DFT results

A freestanding sheet of NbTe2 (space group P63/mmc) (3-layer-thick film) was studied in r2SCAN+D3(BJ), where its vacuum work function equals 4.7 eV.

The point defect Ce_Zr in amorphous O63.64Zr18.18Al18.18 (average over sites) was studied in HSE06 hybrid DFT (remark: this method failed its lab check; a learned potential made the glass), where its (0/-) level relative to the valence band maximum equals 2.94 eV and its (0/-) level's depth below the conduction band minimum equals 2.33 eV.

Within r2SCAN meta-GGA, ZrVMn4 (space group R3m) is found to have an average partial charge on zirconium by Bader partitioning of 1.30 e, an average partial charge on vanadium by Bader partitioning of 0.58 e and an average partial charge on manganese by Bader partitioning of -0.47 e.

Within r2SCAN+U, SrVO3 (space group P4/mbm) is found to have an energy separation to the next valence band of the same spin of 0.00 eV.

HfPd3 (space group Pm-3m) was studied in r2SCAN meta-GGA, where its orbital-resolved DOS at E_F for Hf 5d (eV⁻¹ per Hf atom) equals 0.12 and its orbital-resolved DOS at E_F for Pd 4d (eV⁻¹ per Pd atom) equals 0.027.

Hf4IrSi (space group P4/mcc) was studied in r2SCAN meta-GGA, where its ħω_p equals 2.55 eV, its RMS Fermi velocity equals 2.04 ×10⁵ m/s, its bulk resistivity × electron mean free path equals 17.5 ×10⁻¹⁶ Ω m², its lowest free-carrier plasma energy equals 2.28 eV, its ω_p,max equals 3.02 eV and its electrical resistivity times electron mean free path (ρ·λ) for transport along the best axis equals 13.7 ×10⁻¹⁶ Ω m².

The (0 0 1) facet of LiCdBO3 (space group P-1) (11.0 Å thick film) was studied in r2SCAN+D4, where its calculated band gap equals 3.2 eV.

The point defect V_W^{0} in KLiWO4·H2O (space group Pbca) (W-rich limit) was studied in r2SCAN meta-GGA, where its change in net magnetic moment equals 0.0 Bohr magnetons.

Within DFT-LDA, C3H12GaN (space group R3m) is found to have a calculated minimum direct band gap of 5.397 eV.

Within r2SCAN meta-GGA, Cr5Si3 (space group I4/mcm) is found to have a compression modulus of 140 GPa.

BaZn2P2 (space group P-3m1) was studied in r2SCAN meta-GGA, where its formation enthalpy equals -0.8 eV per atom.

Within r2SCAN meta-GGA, Sr2BN2I (space group P21/m) is found to have a formation enthalpy of -1.5 eV per atom.

Within r2SCAN+rVV10 shifted to the HSE06 gap, CsScSnI6 (space group P312) is found to have a refractive index n (λ → ∞) of 2.08, an electronic part of the relative permittivity (ε_el) of 4.33, an index of refraction n for 589 nm light of 2.24, a long-wavelength refractive-index anisotropy of 0.117, a birefringence Δn at 589 nm of 0.212 and an Abbe number V_d of 6.3.

MnCo (space group Cmmm) was studied in MS-B86bl (remark: not the ground state; doubtful), where its D(E) averaged from about 0.2 eV below to about 0.2 eV above E_F equals 0.564 states/eV per atom, its DOS spin polarization near E_F equals 27.45 % and its maximum local spin moment equals 2.789 Bohr magnetons.

Within r2SCAN meta-GGA, La2MoO6 (space group I-42m) is found to have a Frohlich coupling strength for holes of 5.67 and an average ħω_LO of 51 meV.

Sr2Te3O8 (space group C2/c) was studied in r2SCAN meta-GGA, where its electronic part of the relative permittivity (ε_el) equals 2.86, its ionic part of the relative permittivity equals 5.06, its refraction index equals 1.69, its birefringence Δn equals 0.196, its reflectance R (hν < E_g) equals 0.066 and its electronic contribution to the polarizability equals 25.8 Å³ per formula unit.

Within r2SCAN meta-GGA, Na2PdIn2O6 (space group C2/m) is found to have a Pd 4d orbital occupancy per atom of 7.9, a centroid of the occupied Pd 4d PDOS (E_VBM = 0) of -3.20 eV, an In 5s orbital occupancy per atom of 0.6, a centroid of the occupied In 5s PDOS (E_VBM = 0) of -4.37 eV, an In 5p orbital occupancy per atom of 0.7 and a centroid of the occupied In 5p PDOS (E_VBM = 0) of -3.01 eV.

Within r2SCAN-L, Ti6NO2 (space group P-31m) is found to have a D(E) averaged from about 0.2 eV below to about 0.2 eV above E_F of 0.674 states/eV per atom.

The (1 1 0) facet of Gd5Ir2 (space group C2/c) (terminated by Gd over Ir) was studied in r2SCAN meta-GGA, where its outward shift δz of outer Gd atoms with respect to mid-slab equals -0.35 Å.

NaReO2F2 (space group Cmcm) was studied in r2SCAN meta-GGA, where its electronic DOS at the Fermi energy equals 0.20 per eV per atom.

Tl4Ce3S8 (space group R-3m) was studied in r2SCAN+rVV10, where its first-neighbor distance r(Ce–S) equals 2.73 Å and its first-neighbor distance r(Tl–S) equals 3.03 Å.

Within r2SCAN meta-GGA, the P 2p XPS peak of zinc blende InP (space group F-43m) (reference: CoP, in space group 62) is found to have a VBM-referenced binding energy (BE) of 127.63 eV, a core-level shift of -1.87 eV, an initial-state CLS of -2.19 eV and a final-state screening contribution to the chemical shift of 0.31 eV.

Within r2SCAN meta-GGA, Hf5C4N (space group Immm) is found to have an elastic tensor component C11 of 524 GPa, an elastic tensor component C12 of 110 GPa, an elastic tensor component C13 of 123 GPa, an elastic tensor component C22 of 547 GPa, an elastic tensor component C23 of 110 GPa and an elastic tensor component C33 of 520 GPa.

Within HSEsol, CsCl-type TlBr (space group Pm-3m) is found to have a Debye temp. of 126 K. In experiments on it, the Debye temperature is 116 K (cubic, single crystal).